First-principles data

crystal, symmetry, theory, result
Nb4As3P, C2, GGA-PBE, unit cell volume 276.6 Å³; number of atoms in the cell 16; volume per atom 17.29 Å³
NaAu3HfTe4, P-43m, SevenNet-0 (machine-learned potential), unit cell volume (Z = 1) 291.7 Å³
Ta3Ni3Ge2Si, P-6, GGA-PBEsol, unit cell volume 123.7 Å³; number of formula units Z 1; volume per atom 13.75 Å³
Nb2Co3Al3, P4mm, PET-MAD-S 1.6 (machine-learned potential), unit cell volume (Z = 1) 108.5 Å³
MnVO3F, Cc, r2SCAN+U, unit cell volume (24 atoms) 266.9 Å³; volume per atom 11.12 Å³
iron(III) fluoride, P6_3/mmc, r2SCAN+U, unit cell volume 115.2 Å³; number of atoms in the cell 8
BaAgScTe3, Cmcm, r²SCAN, unit cell volume 743.8 Å³; number of atoms in the cell 24
silicon hexaboride, R-3m, r²SCAN, unit cell volume (hexagonal axes) 388.5 Å³; number of atoms in the cell 42; volume per atom 9.250 Å³
AlInPAs, Pm, GGA-PBEsol, unit cell volume 192.2 Å³; number of formula units Z 2; volume per atom 24.02 Å³
K8Zn11GeS16, C2, r²SCAN, unit cell volume 1673 Å³; number of atoms in the cell 72
Zn2BeO3, Cmc2_1, r2SCAN+rVV10, unit cell volume 235.4 Å³; number of atoms in the cell 24
HfPt2Pb, P4/mmm, BEEF-vdW, unit cell volume 79.32 Å³; number of formula units Z 1
InGa2AlSb3As, P1, MACE-MPA-0 (machine-learned potential), unit cell volume (8 atoms) 237.2 Å³; volume per atom 29.65 Å³
BaSr2Zn, P4/mmm, HSE, unit cell volume 182.1 Å³; number of formula units Z 1
cubic perovskite calcium ferrate(IV), -, MACE-MPA-0 (machine-learned potential), unit cell volume (Z = 1) 57.64 Å³
Co2Ni2SiGe, P3m1, PET-OMat-S (machine-learned potential), unit cell volume (6 atoms) 67.30 Å³